Calculated properties

tetragonal Ta6Zn2AlIn3 (I4mm)
functional: OFR2
unit cell volume: 417.8 Å³
number of formula units Z: 2

trigonal Cs2NaIrF6 (P-3m1)
functional: r2SCAN+rVV10
unit cell volume (10 atoms): 182.8 Å³

orthorhombic CoAgCu6 (Pmm2)
functional: EAM (force field)
cell volume (Z = 1): 101.3 Å³
volume per atom: 12.66 Å³

cubic Ba3SrO4 (Pm-3m)
functional: WC
conventional cell volume: 160.4 Å³
number of atoms in the cell: 8

TaZnPd6 (P-6m2)
functional: PET-OMat-S (machine-learned potential)
cell volume V (Z = 1): 122.1 Å³
volume per atom: 15.26 Å³

orthorhombic MoIrPt (Imm2)
functional: r²SCAN
unit cell volume (Z = 2): 89.22 Å³
volume per atom: 14.87 Å³

monoclinic PbCdTe2 (C2/m)
functional: PBEsol
conventional cell volume: 722.0 Å³
number of formula units Z: 6

wolfram (W)
functional: r²SCAN
unit-cell volume: 31.96 Å³
number of atoms in the cell: 2
volume per atom: 15.98 Å³

MnCoAl2 (P4/mmm)
functional: MACE-MPA-0 (machine-learned potential)
cell volume V: 48.75 Å³
number of atoms in the cell: 4
volume per atom: 12.19 Å³

orthorhombic hafnium germanate (HfGeO4) (Cmmm)
functional: MS-B86bl
conventional cell volume: 133.3 Å³
number of formula units Z: 2

In3AlN2Sb2 (Cm)
functional: r²SCAN
volume of the unit cell: 358.2 Å³
number of formula units Z: 2
volume per atom: 22.39 Å³

LiMoAs2O7 (C2)
functional: r²SCAN
unit cell volume (Z = 2): 273.2 Å³
volume per atom: 12.42 Å³

rhombohedral LiHTa2O6 (R3)
functional: SevenNet-l3i5 (machine-learned potential)
conventional cell volume (hexagonal axes, Z = 3): 345.8 Å³
volume per atom: 11.53 Å³

La2Sc3P4As (Imm2)
functional: MS0
conventional cell volume (Z = 2): 460.3 Å³

HfPtIn (P-62m)
functional: PBEsol
unit cell volume: 169.0 Å³
number of atoms in the cell: 9

cubic PtAu3Al8 (Pm-3m)
functional: PBEsol
unit cell volume (12 atoms): 214.1 Å³
volume per atom: 17.84 Å³

tetragonal YCu9Ga2 (I4_1/amd)
functional: r²SCAN
volume of the unit cell (48 atoms): 652.8 Å³
volume per atom: 13.60 Å³

Au (Fm-3m)
functional: MS1
conventional cell volume: 67.52 Å³
number of atoms in the cell: 4

orthorhombic In6AlGaSb8 (Amm2)
functional: r²SCAN
unit-cell volume: 1075 Å³
number of formula units Z: 2
volume per atom: 33.59 Å³

monoclinic tetrafluoroethene (C2F4) (P2_1/c)
functional: PBEsol+D3(BJ)
unit cell volume (12 atoms): 154.2 Å³
volume per atom: 12.85 Å³

orthorhombic SnPb6Si (Amm2)
functional: PET-OMAD-S (machine-learned potential)
volume of the unit cell: 448.4 Å³
number of formula units Z: 2
volume per atom: 28.03 Å³

orthorhombic AlGaP2 (Pmm2)
functional: PBE
volume of the conventional unit cell: 253.5 Å³
number of formula units Z: 3
volume per atom: 21.12 Å³

hexagonal BaTiSi3O9 (P-6c2)
functional: rev-vdW-DF2
cell volume: 378.6 Å³
number of formula units Z: 2

tetragonal Lu2NBi (P4/nmm)
functional: r²SCAN
cell volume: 175.0 Å³
number of formula units Z: 2

monoclinic Ta3PtSi4 (Pm)
functional: MACE-MPA-0 (machine-learned potential)
remark: doubtful: it relaxed to a cell whose proportions differ from the given one's by over 8%
unit cell volume (8 atoms): 122.4 Å³
volume per atom: 15.30 Å³

AgZn2GaS4 (I-4)
functional: r2SCAN+rVV10
unit cell volume: 323.8 Å³
number of atoms in the cell: 16

tetragonal Ta4Mo3W (P4/mmm)
functional: PBEsol
cell volume V: 131.0 Å³
number of formula units Z: 1

monoclinic La2NiGa (P2_1/m)
functional: revTPSS
volume of the conventional unit cell: 193.9 Å³
number of formula units Z: 2
volume per atom: 24.24 Å³

RuCoNiGe6 (C2/c)
functional: MACE-MPA-0 (machine-learned potential)
cell volume V (36 atoms): 579.0 Å³

PSO (I4/mmm)
functional: LDA
unit cell volume (Z = 4): 156.1 Å³

Zr9O2N4 (C2/m)
functional: r²SCAN
unit cell volume (30 atoms): 435.0 Å³

trigonal Bi2In4Se9 (P-3c1)
functional: HSE06
cell volume V (Z = 2): 822.6 Å³